Calculated properties

We ran DFT (r2SCAN) on MgAu6Zn12 in R-3 and found that its volume of the unit cell (hexagonal axes, 57 atoms) is 904.6 Å³.
We ran DFT (PBEsol) on orthorhombic O4SZn in Pnma and found that its volume of the unit cell (Z = 4) is 274.2 Å³.